DFT results

PbC₁₀N₂H₈Br₂ (C2/m, #12) by r2SCAN+rVV10 → electron effective mass parallel to the layers 3.5 mₑ, m_e* (DOS) 3.5 mₑ, effective density of states in the conduction band at 300 K 1.6e+20 per cm³, energy separation to the next conduction band 1.18 eV, effective mass (holes) 2.7 mₑ, effective hole mass in the layer plane 2.2 mₑ
ZrSnS3 (P21/m) by r2SCAN+rVV10 → electron effective mass parallel to the layers 0.78 mₑ, m_e* (DOS) 1.3 mₑ, effective density of states in the conduction band at 300 K 3.5e+19 per cm³, energy separation to the next conduction band 0.32 eV, effective mass (holes) 0.44 mₑ, effective hole mass in the layer plane 0.35 mₑ
PbEuI4 (P2/m) by r2SCAN+rVV10 → electron effective mass parallel to the layers 0.42 mₑ, m_e* (DOS) 0.93 mₑ, effective density of states in the conduction band at 300 K 2.2e+19 per cm³, energy distance to the next-lowest conduction band with the same spin orientation 0.43 eV, energy offset to the CBM of the other spin channel 0.03 eV, effective mass (holes) 30 mₑ
BaV₂F₁₂ (barium vanadium fluoride) (C2, #5) by r2SCAN+rVV10 → electron effective mass parallel to the layers 31 mₑ, m_e* (DOS) 22 mₑ, effective density of states in the conduction band at 300 K 2.5e+21 per cm³, energy separation to the next conduction band 0.00 eV, effective mass (holes) 20 mₑ, effective hole mass in the layer plane 13 mₑ